At the HSE06 hybrid DFT level, LaRhBC (P4/nmm) (remark: doubtful: it includes the strain energy of another functional's geometry) shows a formation enthalpy of -0.51 eV atom⁻¹.

At the DFT-LDA level, Hf2Ti3NbN6 (P-6m2) (remark: doubtful: it includes the strain energy of another functional's geometry) shows a formation enthalpy of -1.96 eV atom⁻¹.

At the r2SCAN meta-GGA level, TaNb2Au (Cmmm) shows a formation enthalpy of -0.12 eV atom⁻¹.

According to r2SCAN meta-GGA, Sc6InBi (P4/mmm) has a formation enthalpy of -0.39 eV atom⁻¹.

At the r2SCAN+rVV10 level, BeB12N2 (C2/c) shows a formation enthalpy of -0.52 eV atom⁻¹.

According to r2SCAN meta-GGA, Li8CdTl3 (Cm) has a formation enthalpy of -0.26 eV atom⁻¹.

According to r2SCAN+rVV10, CdSnSbP (Cc) has a formation enthalpy of -0.09 eV atom⁻¹.

At the r2SCAN meta-GGA level, alpha-RhBi2 shows a formation enthalpy of -0.22 eV atom⁻¹.

At the r2SCAN meta-GGA level, Mn2RhIr9 (P4/mmm) shows a formation enthalpy of -0.16 eV atom⁻¹.

According to r2SCAN+rVV10, Hf2TiSnTe6S2 (P2/m) has a formation enthalpy of -0.89 eV atom⁻¹.

At the r2SCAN+rVV10 level, Zr3C2 (P-3m1) shows a formation enthalpy of -0.86 eV atom⁻¹.

At the r2SCANh level, RaTi6O13 (P-1) shows a formation enthalpy of -3.39 eV atom⁻¹.